| crystal | symmetry | method | result |
|---|---|---|---|
| Bi₂N (bismuth nitride) | I4₁/amd | DFT-r2SCAN | conventional cell volume (12 atoms) 257.1 Å³ |
| ordered AlAs₀.₂₅P₀.₇₅ | P4̄3m | MACE-MPA-0 (machine-learned potential) | unit cell volume (8 atoms) 170.3 Å³ |
| Ge2 Se1 Te1 | P2₁/m | r2SCAN+rVV10 | unit-cell volume 205.3 Å³; number of formula units Z 2 |
| Ca3 N3 P1 | P4/mmm | PET-MAD-S 1.6 (machine-learned potential) | conventional cell volume 104.8 Å³; number of atoms in the cell 7 |
| ZnGeN2 | Ima2 | DFT-r2SCAN | unit cell volume (16 atoms) 214.6 Å³ |
| Sc2GeS | I-42d | DFT-r2SCAN | conventional cell volume 425.2 Å³; number of atoms in the cell 16 |
| Ti2SSe2Te | Pm | rev-vdW-DF2 | volume of the unit cell 134.4 Å³; number of formula units Z 1 |
| Mg2Pt5P2 | P4/mmm | LAK | unit cell volume (Z = 1) 142.6 Å³; volume per atom 15.85 Å³ |
| perovskite KNiF₃ | Pm3̄m | HSEsol | cell volume V 62.50 Å³; number of atoms in the cell 5; volume per atom 12.50 Å³ |
| Hf2GeSiO8 | Imm2 | SevenNet-l3i5 (machine-learned potential) | cell volume V 259.9 Å³; number of formula units Z 2; volume per atom 10.83 Å³ |
| BaSnZr2O6 | Amm2 | DFT-PBEsol | conventional cell volume (20 atoms) 291.0 Å³; volume per atom 14.55 Å³ |
| Rh-Au-Cu compound RhAuCu₄ | Pmmm | DFT-r2SCAN | cell volume 77.98 Å³; number of formula units Z 1 |
| Ta-Pt-Al compound Ta₆PtAl | P4̄m2 | PET-OMat-S (machine-learned potential) | volume of the unit cell 280.1 Å³; number of atoms in the cell 16; volume per atom 17.51 Å³ |
| Ir-Sn compound Ir₃Sn₄ | R3̄m | DFT-PBEsol | cell volume (hexagonal axes) 422.3 Å³; number of atoms in the cell 21 |
| Mg2Cu3Al | R-3m | DFT-r2SCAN | unit cell volume (hexagonal axes, 18 atoms) 264.1 Å³ |
| WTa₅N₆ (tungsten tantalum nitride) | C2/m | MACE-MPA-0 (machine-learned potential) | volume of the conventional unit cell (Z = 2) 257.4 Å³; volume per atom 10.72 Å³ |
| Cd1 N1 Sb1 Si1 | P3m1 | SevenNet-0 (machine-learned potential) | unit cell volume (Z = 1) 84.00 Å³ |
| B1 In1 N2 | P3m1 | DFT-PBE | unit cell volume (8 atoms) 85.82 Å³; volume per atom 10.73 Å³ |
| LuAlO₃ (lutetium aluminum oxide) | R3c | DFT-r2SCAN | conventional cell volume (hexagonal axes, 30 atoms) 300.3 Å³ |
| As1 Ga1 In1 Sb1 | R3m | DFT-PBE | cell volume V (hexagonal axes) 357.8 Å³; number of atoms in the cell 12; volume per atom 29.82 Å³ |
| As1 Bi3 Ga4 | R3m | DFT-PBEsol | unit cell volume (hexagonal axes) 705.4 Å³; number of atoms in the cell 24 |
| Mo2SnN | P63/mmc | DFT-HSE06 | unit cell volume (Z = 2) 116.9 Å³ |
| I2 In2 Mg1 Se2 | R3̄m | r2SCAN+rVV10 | conventional cell volume (hexagonal axes, 21 atoms) 662.8 Å³; volume per atom 31.56 Å³ |
| NiAl | R-3m | DFT-r2SCAN | unit cell volume (hexagonal axes) 73.22 Å³; number of atoms in the cell 6 |